According to r²SCAN, Na(C2H5O2N)(NO3) (glycine sodium nitrate) [Cc, no. 9] has an energy above hull of 343 meV/atom, a cohesive energy of 4.19 eV/atom and a density of 1.80 g/cm³. At the r2SCAN with HSE06 band edges level, the La vacancy in LaHPo [P-6m2, no. 187] (in the growth environment that most promotes this defect) shows a formation energy with Fermi level in mid gap of 3.82 eV. According to r2SCAN + spin-orbit coupling, electrons in Sn5Se7 [C2/m] (remark: The undoped crystal's own electrons and holes change the coefficient by 10 μV/K or more up to 10²¹ per cm³ at 300 K, up to 10²¹ at 600 K and up to 10²¹ at 900 K, and the second set's often at heavier doping and lower temperature too. Those values, of which some even have their sign reversed, hang on the overlap, and on giving electrons and holes the same relaxation time. r2SCAN can close a real gap. HSE06 gives these bands no gap) has a Seebeck coefficient at 300 K (doping 1e+18 per cm³) of -6 μV/K, a Seebeck coefficient at 300 K (doping 1e+20 per cm³) of -11 μV/K and a Seebeck coefficient at 300 K (doping 1e+21 per cm³) of -26 μV/K. According to PBEsol, Al2Ga5NAs6 [R3m, no. 160] has an elastic constant C44 of 34.06 GPa, a Poisson's ratio (Hill average) of 0.322, a Vickers hardness (empirical estimate) of 4.551 GPa, a longitudinal speed of sound in a polycrystal of 4.850 km/s, a transverse speed of sound in a polycrystal of 2.487 km/s and an elastic Debye temperature of 300.2 K. At the r2SCAN+rVV10 level, TeBr4 (tellurium tetrabromide) [C2/c, no. 15] shows a mean electron effective mass of 1.60 m_e. According to r²SCAN, HfBi2MgO6 [R3, no. 146] ([11-20], [0001] shear strain component = +4.5%) has a lowest optical phonon at the zone centre (negative if imaginary) of 53.68 cm⁻¹. At the r²SCAN level, Rh2USi2 [I4/mmm, no. 139] shows a colour CIELAB (L*) of 78, a colour CIELAB (a*) of 0.00, a colour CIELAB (b*) of 7 and a colour CIELAB (C*) of 7. At the r2SCAN+rVV10 level, Pm-3m thallium bromide (110) grown on Pnma strontium metatantalate (100) shows a work of separation of 0.825 J/m², a shortest distance across of 2.54 Å and an interface dipole of -0.0189 eV. According to PBE0, CsSbO3 [C2/m, no. 12] has a calculated least direct gap of 4.35 eV, a density of 5.65 g/cm³ and an energy above competing phases of 52 meV/atom. According to rVV10, AgGaTe2 [I-42d] (remark: without LO-TO splitting) has a highest zone-center phonon frequency of 187 cm-1. At the r²SCAN level, Au4Y3 [R-3, no. 148] shows a resistivity times mean free path along worst axis of 34.8 ×10⁻¹⁶ Ω m². At the r²SCAN level, the W 4f core level of WO3 (tungsten trioxide) [P-42_1m, no. 113] (reference: tungsten, in space group 229) shows a binding energy from the valence band top of 33.35 eV, a binding energy shift of 1.95 eV, an initial state part of the shift of 0.47 eV and a screening part of the shift of 1.48 eV.